compound  symmetry  theory  result
Sn3Ge2  Imma, No. 74  LDA  conventional cell volume (20 atoms) 567.7 Å³
Y6Ir2O  P2_1/c, No. 14  r²SCAN  conventional cell volume 424.3 Å³; number of formula units Z 2
KCN  P2_1/m, No. 11  r²SCAN  conventional cell volume (Z = 2) 116.2 Å³
K4As4O9  Pm, No. 6  r²SCAN  conventional cell volume (17 atoms) 310.1 Å³; volume per atom 18.24 Å³